With BSE on r²SCAN, we obtain for NOF3 [R3m] a F K-edge linear dichroism of 3.22 Mb and an energy of the first F K-edge peak below the conduction band minimum (BSE) of 7.5 eV.